First-principles data

half-Heusler MgNaP (#216) by r2SCAN meta-GGA => unit cell volume 253.2 Å³, number of atoms in the cell 12, volume per atom 21.10 Å³
PbFCl-type calcium hydride chloride (#129) by r2SCAN+rVV10 => unit cell volume 98.16 Å³, number of atoms in the cell 6, volume per atom 16.36 Å³
B2Os5ReSc2 (#127) by r2SCAN meta-GGA => unit cell volume 269.8 Å³, number of atoms in the cell 20
Br2ClCsPb (#123) by GGA-PBE => unit cell volume (Z = 2) 415.4 Å³
Ag7AuHf2 (#38) by DFT-LDA => unit cell volume 340.6 Å³, number of atoms in the cell 20, volume per atom 17.03 Å³
In5PRu6 (#71) by PET-OMat-S (machine-learned potential) => unit cell volume (24 atoms) 389.6 Å³
AlRe8Ti3 (#156) by GGA-PBEsol => unit cell volume (12 atoms) 189.8 Å³
AsLiMn (#129) by r2SCAN+rVV10 => unit cell volume 107.5 Å³, number of formula units Z 2
scandium(III) sulfide (#11) by r2SCAN meta-GGA => unit cell volume (10 atoms) 218.2 Å³
AsBi4SbY6 (#5) by r2SCAN meta-GGA => unit cell volume 722.4 Å³, number of formula units Z 2, volume per atom 30.10 Å³
Al2Ga2O8Si (#12) by MACE-MPA-0+D3(BJ) (machine-learned potential) => unit cell volume (Z = 2) 260.0 Å³
Mn2Ga2Se5 (P-3m1) by r2SCAN+rVV10 => unit cell volume (Z = 1) 205.8 Å³, volume per atom 22.87 Å³
orthorhombic aluminum molybdate by HSE06 hybrid DFT => unit cell volume 1045 Å³, number of formula units Z 4
hexagonal lithium antimonide by r2SCAN meta-GGA => unit cell volume (Z = 2) 157.9 Å³, volume per atom 19.74 Å³
Na2Ni2S4Ti (#12) by r2SCAN meta-GGA => unit cell volume (18 atoms) 301.5 Å³
CoPd3 (P63/mmc) by r2SCAN meta-GGA => unit cell volume 113.7 Å³, number of atoms in the cell 8
B2FeIr2Ti (#38) by GGA-PBE => unit cell volume 396.7 Å³, number of atoms in the cell 36, volume per atom 11.02 Å³
Nb3O8Zr (#65) by SevenNet-l3i5 (machine-learned potential) => unit cell volume 260.3 Å³, number of formula units Z 2
KScBr4 (P2/c) by HSE06 hybrid DFT => unit cell volume 430.3 Å³, number of formula units Z 2, volume per atom 35.86 Å³
CoNi3SiGe3 (Pm) by GGA-PBEsol => unit cell volume (Z = 1) 101.3 Å³, volume per atom 12.67 Å³
Co2Dy2Fe15 (#166) by GGA-PBE => unit cell volume (hexagonal axes) 759.8 Å³, number of atoms in the cell 57
La2Zn17 (#166) by PET-OMat-S (machine-learned potential) => unit cell volume (hexagonal axes) 965.9 Å³, number of atoms in the cell 57, volume per atom 16.95 Å³
orthorhombic cadmium diphosphide by GGA-PBE => unit cell volume (12 atoms) 286.3 Å³
Ca2MgO6Te (#12) by r2SCAN meta-GGA => unit cell volume 234.2 Å³, number of atoms in the cell 20, volume per atom 11.71 Å³
MgPd2As (Fm-3m) by MS2 => unit cell volume (16 atoms) 245.4 Å³, volume per atom 15.34 Å³
9R-barium ruthenate (#166) by optB88-vdW => unit cell volume (hexagonal axes, 45 atoms) 623.4 Å³, volume per atom 13.85 Å³
orthorhombic perovskite lanthanum titanium oxynitride (#74) by r2SCAN meta-GGA => unit cell volume (Z = 4) 244.6 Å³
FeMnO3 (#146) by r2SCAN+U => unit cell volume (hexagonal axes, Z = 6) 303.3 Å³
Cd7Se8Zn (#156) by PET-OMat-S (machine-learned potential) => unit cell volume 465.9 Å³, number of formula units Z 1
NiAuSn8 (C222) by SevenNet-l3i5 (machine-learned potential) => unit cell volume (20 atoms) 495.9 Å³
Al2RhTi (#187) by DFT-LDA => unit cell volume 58.87 Å³, number of formula units Z 1
Br2CErHo (#156) by r2SCAN+rVV10 => unit cell volume (5 atoms) 114.8 Å³